At the HSE level, C10H10Cl2N2O4 (space group P21/c) shows a calculated minimum direct band gap of 4.34 eV and a calculated energy gap including spin-orbit interaction of 4.18 eV.
According to r²SCAN, CrPt12Sn3 (space group P4/mmm) has a N(EF) of 0.76 per eV per atom.
According to r²SCAN+U, BaTi6O12 (space group C2/m) has an effective density of states in the valence band at 300 K of 5.8e+20 per cm³, a VB1–VB2 splitting in the spin channel of the VBM of 0.00 eV and a ΔE to VB top of opposite spin of 2.88 eV.
At the r²SCAN level, Er3Au3Sb4 (space group I-43d) shows an average Er vibrational frequency ωav of 86 1/cm, an average Au vibrational frequency ωav of 90 1/cm and an average Sb vibrational frequency ωav of 123 1/cm.
According to r²SCAN, NiV2Te4 (space group C2/m) has a heat of formation of -0.42 eV/atom.
At the r²SCAN level, CuInSeS (space group Cc) shows an unsigned quadrupole coupling constant (QCC) of In of 11.5 MHz, a frequency of the uppermost In NQR line of 1.90 MHz, an electric field gradient Vzz at Se of -16.5 ×10²¹ V/m², a selenium electric field gradient (EFG) asymmetry parameter of 0.38, an electric field gradient Vzz at S of -5.97 ×10²¹ V/m² and a sulfur electric field gradient (EFG) asymmetry parameter of 0.75.
At the r²SCAN level, aluminum trifluoride (AlF3) (space group Im-3) shows a second-order elastic constant C11 of 184 GPa, a second-order elastic constant C12 of -10.2 GPa and a second-order elastic constant C44 of 57.1 GPa.
According to r²SCAN+rVV10, cubic YNi2(110) on tetragonal TiGa3(101) has an interfacial work of separation of 3.65 J/m2, a shortest interatomic distance across the interface of 2.31 Å and a contact potential difference of -0.43 eV.
At the r²SCAN level, a (10-1)-oriented surface of Ac2Ge2O7 (space group P21/c) shows a surface IP of 5.12 eV.
According to PET-OMat-S (machine-learned potential), 1T-palladium ditelluride (ε_[0001] = -0.75%, uniaxial) has a lowest q = 0 optical phonon frequency ν_opt (minus sign if imaginary) of 76.47 1/cm.
At the r²SCAN level, YMn2Ga5 (space group I4/mmm) (remark: metallic, and in good metals electrons carry most of the heat) shows a Pugh's ductility index (B/G) of 1.38, a longitudinal acoustic velocity of 4.89 km s⁻¹, a shear wave velocity of 2.97 km s⁻¹, a mean sound speed of 3.28 km s⁻¹, a Debye temp. of 382 K and an amorphous limit of the lattice thermal conductivity of 0.92 W/(m·K).
According to HSE06+BSE, Si2H2Cl4 (space group P21/c) (at 1 GPa) has a binding energy E_bind of the lowest momentum-direct exciton of 1.660 eV and a BSE refractive index at 589 nm of 1.838.
According to vdW-DF-cx, Ti2NbMo3N6 (space group R3) (remark: doubtful: it includes the strain energy of another functional's geometry) has a heat of formation of -1.13 eV/atom.
At the r²SCAN level, YHfRh2 (space group P4/mmm) shows a Re(ε) at 633 nm of -0.40 and an ε″(633 nm) of 11.
At the r²SCAN level, CaIn2S4 (space group Cccm) shows a max. phonon frequency of 376 1/cm, an average phonon wavenumber of 185 1/cm, a first-moment Debye temperature of 355 K, a largest gap in the phonon spectrum of 9 1/cm, a phonon zero-point energy EZP of 34.4 meV atom⁻¹ and a gravimetric heat capacity at constant volume (298 K) of 0.404 kJ/(kg K).
According to r²SCAN+rVV10, C19H18ClNO (space group P-1) has a NN H–O separation of 0.98 Å, a NN H–N separation of 1.04 Å, a NN C–H separation of 1.08 Å, a nearest-neighbour C–C distance of 1.38 Å, a NN C–O separation of 1.41 Å and a NN H–Cl separation of 2.08 Å.